Calculated properties

LiYNiSi in F-43m; DFT (r2SCAN); density ρ: 5.07 g/cc; ΔE vs. competing phases: 90 meV atom⁻¹; cohesive energy: 4.29 eV per atom
Zr2CS MAX phase in P63/mmc; r2SCAN+rVV10; density ρ: 6.10 g/cc; ΔE vs. competing phases: -54 meV atom⁻¹; cohesive energy: 7.28 eV per atom; electronic DOS g(EF): 0.17 per eV per atom; vs expt.: density = 6.2 g/cm³ (theoretical density from lattice parameters)
Na2Au in Fddd; DFT (r2SCAN); density ρ: 5.47 g/cc; ΔE vs. competing phases: -8 meV atom⁻¹; cohesive energy: 2.14 eV per atom; electronic DOS g(EF): 0.31 per eV per atom
Ba2PrMoO6 in C2/m; r2SCAN+U; density ρ: 6.36 g/cc; ΔE vs. competing phases: 13 meV atom⁻¹
Fe2SnI8 in C2/m; r2SCAN+rVV10; density ρ: 4.66 g/cc; ΔE vs. competing phases: 11 meV atom⁻¹; cohesive energy: 2.63 eV per atom
TiNbGa in P63/mmc; DFT (r2SCAN); density ρ: 7.17 g/cc; ΔE vs. competing phases: -35 meV atom⁻¹; cohesive energy: 5.12 eV per atom; electronic DOS g(EF): 0.40 per eV per atom
TiTa2NbN4 in I-4m2; DFT (r2SCAN); density ρ: 11.16 g/cc; average distance from each atom to its closest neighbor: 2.166 angstrom; unit-cell edge length a: 4.363 angstrom; c-axis lattice parameter: 8.736 angstrom; average nearest-neighbor distance at the 6-coordinate N site: 2.182 angstrom
CoSbO4 in Cmm2; r2SCAN+U; density ρ: 6.26 g/cc; ΔE vs. competing phases: 50 meV atom⁻¹